Computed values

AuZnAl (space group Fddd)
functional: DFT-r2SCAN
width of hyperbolic range: 0.00 eV
mean interband ε2 from 800 to 2500 nm: 40